Computed values

Task: estimate the r²SCAN+U result for BaMn(PO4)2 (C2/m) (absolute temperature 300 K).
Answer: κ-weighted median phonon group velocity for transport along the most conductive direction 2.3 km/s and median relaxation time τ of the heat carriers in the direction of maximum thermal conductivity 1.3 ps

Task: estimate the r²SCAN result for BaGa12O19 (P63mc).
Answer: shear modulus G 87 GPa and elastic modulus 226 GPa

Q: What does r²SCAN give for K2NaAlO3 (Cmme) (absolute temperature 300 K)?
A: The frequency ω at which the normalized cumulative κL reaches 50% is 71 cm^-1 and the frequency ω at which the normalized cumulative κL reaches 90% is 319 cm^-1.

Task: estimate the r²SCAN result for Ca3Cu2O5 (Immm) (at 600 K).
Answer: cubic anharmonicity of the forces at classical thermal amplitudes as a percentage of the harmonic term 22, four-phonon percentage of the total scattering rate of heat-carrying phonons 18 and percent of lattice heat conduction due to interband phonon tunneling 19